First-principles data

| crystal | space group | case | theory | remark | result |
|---|---|---|---|---|---|
| HTB-iron(III) fluoride | - | at a temperature of 600 K | r2SCAN+U | - | lattice thermal conductivity (a) 1.9 W/(m K); lattice thermal conductivity (b) 1.8 W/(m K); lattice thermal conductivity (c) 2.4 W/(m K) |
| In4 Mg1 Pd2 Sr1 | Immm, orthorhombic | - | HSE06 | - | lowest optical phonon at the zone centre (negative if imaginary) 64.08 cm⁻¹ |
| Al3 C3 V4 Y2 | C2/c, monoclinic | - | r2SCAN | - | states at the Fermi level per eV per atom of its element (Y 4d) 0.66; states at the Fermi level per eV per atom of its element (V 3d) 1.30; states at the Fermi level per eV per atom of its element (Al 3p) 0.19; states at the Fermi level per eV per atom of its element (C 2p) 0.073 |
| Ag1 La1 S1 Se2 Sr1 | Cmcm, orthorhombic | N-for-Se substitution (N_Se) | r2SCAN+rVV10 with HSE06 band edges | further charges may be stable | zero phonon line (electron capture at charge 0) 1.72 eV; relaxation energy (electron capture at charge 0) 0.52 eV; mean phonon energy (electron capture at charge 0) 26 meV; classical barrier to nonradiative capture (electron capture at charge 0) 0.68 eV; emission peak if radiative (electron capture at charge 0) 1.20 eV; emission width at 300 K (electron capture at charge 0) 0.40 eV |
| Al4 Co2 Pt1 | R-3m, rhombohedral | - | PBEsol | - | bulk modulus 163 GPa |
| Al1 Mo1 W1 | I4mm, tetragonal | - | rev-vdW-DF2 | - | density of states within about 0.2 eV of the Fermi level 0.773 states/eV per atom; mean Fermi velocity 3.518 10⁵ m/s |
| TiTa2P | Cmcm | - | r2SCAN | - | plasma frequency 3.75 eV; rms Fermi velocity 4.27 ×10⁵ m/s; resistivity times mean free path 16.0 ×10⁻¹⁶ Ω m²; lowest plasma frequency 3.72 eV; highest plasma frequency 3.82 eV; resistivity times mean free path along best axis 15.3 ×10⁻¹⁶ Ω m² |
| Cr1 K1 O7 P2 | P2_1/c, monoclinic | - | r2SCAN+U | - | energy above hull 0.0 meV/atom; density 3.08 g/cm³ |
| Mg3PCl3 | Pm-3m | - | r2SCAN | - | volume 20 Å³/atom |
| Ba3 P2 Sb2 Sr1 Zn2 | Pm, monoclinic | cell parameters taken from Ba3SrZn2As2Sb2 | PBEsol | without LO-TO splitting | highest zone-center phonon frequency 343 cm-1 |
| O11 Sc2 Si4 | P-1, triclinic | +0.8% uniaxial strain parallel to [100] | r2SCAN+D3(BJ) | - | volume 14 Å³/atom |
| monoclinic gallium(III) sulfide | - | - | r2SCAN | signs depend on the cell's orientation | Pockels coefficient (r13) 1.78 pm/V; Pockels coefficient (r51) 1.47 pm/V; Pockels coefficient (r31) 0.32 pm/V; Pockels coefficient (r53) -0.24 pm/V |